Computed values

When MgBe2N2 (10-12) (space group #164) (N termination above Be) is calculated with DFT-r2SCAN, the E_CBM − ESS (lowest unoccupied surface state) is 1.23 eV and the directionally averaged tensile surface stress is 1.9 N/m.